Computed values

With r²SCAN, we obtain for Ti3Al2O [P4132] an Im ε_inter at ħω = 3 eV of 13 and an Im ε_inter at ħω = 5 eV of 11.

Calculations on Li3LaY2Te6 [C2/m] with r2SCAN+rVV10 shifted to the HSE06 gap yield a refractive index at 589 nm normal to the ab plane of 2.99, a refractive index at 589 nm for light polarized along b of 3.17 and a refractive index for 589 nm light polarised parallel to the a-axis of 3.17.

Calculations on SrMn2AlAsO3 [I4mm] with r²SCAN yield a cell volume per atom of 14.0 Å³ per atom.

Calculations on Fe3NiP2 [Pmm2, #25] with r²SCAN (remark: the magnetic order is undecided) yield a maximum local magnetic moment of 2.40 μ_B, a magnetic polarization J of 0.00 T, a magnitude of the spin polarization at the Fermi level of 0.00 % and a magnetic energy difference ΔE = E_other − E_FM (lowest-energy other order) of -14 meV per magnetic atom.

Calculations on La4Te2Se2HF3 [Cm, #8] with GGA-PBEsol yield a transverse elastic wave velocity in the polycrystal of 2.582 km s⁻¹ and an elastic Debye temperature θ_D of 306.7 K.

With r2SCAN+rVV10, we obtain for PdCoO2(01-12) (R-3m) with a Pb(110) (Fm-3m) overlayer a work of separation of 1.23 J/m², a minimum distance across the interface d_min of 2.39 Å and an interfacial contact potential of -1.23 eV.

Calculations on mobile holes (h⁺) in Hg(NH2)Cl [Pmma, #51] with HSE06 with spin–orbit coupling yield a 600 K Seebeck coefficient when doped to 1e+18 carriers per cubic centimeter of 691 μV K⁻¹, a 600 K Seebeck coefficient when doped to 1e+19 carriers per cubic centimeter of 493 μV K⁻¹, a 600 K Seebeck coefficient when doped to 1e+20 carriers per cubic centimeter of 298 μV K⁻¹ and a 600 K Seebeck coefficient when doped to 1e+21 carriers per cubic centimeter of 124 μV K⁻¹.

Calculations on mobile holes (h⁺) in H-type La2Si2O7 with r2SCAN with spin–orbit coupling (remark: The holes are so heavy that they may hop rather than move in bands, which the calculation assumes) yield a 600 K Seebeck coefficient when doped to 1e+18 carriers per cubic centimeter of 755 μV K⁻¹, a 600 K Seebeck coefficient when doped to 1e+19 carriers per cubic centimeter of 556 μV K⁻¹, a 600 K Seebeck coefficient when doped to 1e+20 carriers per cubic centimeter of 358 μV K⁻¹ and a 600 K Seebeck coefficient when doped to 1e+21 carriers per cubic centimeter of 158 μV K⁻¹.

With r²SCAN, we obtain for MgHfPd [P4/nmm] a cell volume per atom of 18.4 Å³ per atom.

Calculations on Rb3Pu3VS8 [R-3m] with r2SCAN+rVV10 yield a magnetization M of 1.07 μB/atom.

Calculations on holes in Ba2AgSi3 [Fddd] with HSE06 with spin–orbit coupling yield a 900 K Seebeck coefficient when doped to 1e+18 carriers per cubic centimeter of -65 μV K⁻¹, a 900 K Seebeck coefficient when doped to 1e+19 carriers per cubic centimeter of -56 μV K⁻¹, a 900 K Seebeck coefficient when doped to 1e+20 carriers per cubic centimeter of 38 μV K⁻¹ and a 900 K Seebeck coefficient when doped to 1e+21 carriers per cubic centimeter of 92 μV K⁻¹.

Calculations on R-3 CaPdF6(01-12) on P-43m Cu3TaSe4(110) with r2SCAN+rVV10 yield a work of separation of 0.593 J/m², a minimum distance across the interface d_min of 1.89 Å and a dipole potential step across the interface of 1.86 eV.

Calculations on Zn2SnS4 [I-42m, #121] with G₀W₀@r2SCAN, before the exciton yield a theoretical G0W0 band gap without excitonic effects of 3.27 eV.

With HISS, we obtain for InGa2Al3As4Sb2 [Cm, #8] (-1.5% axial strain in the [100] direction) a cell volume per atom of 25.2 Å³ per atom.

With r2SCAN+rVV10, we obtain for C20H16Br2CuN8S2 [P-1, #2] an effective mass of holes in a direction inclined at 6° to [110] of 9.1 m₀.

With r2SCAN+U, we obtain for Rb3NaMn2O8 [P-3m1, #164] an average volume of rubidium atoms by Bader partitioning of 24.7 Å3, an average volume of sodium atoms by Bader partitioning of 8.4 Å3, an average volume of manganese atoms by Bader partitioning of 7.3 Å3 and an average volume of oxygen atoms by Bader partitioning of 17.4 Å3.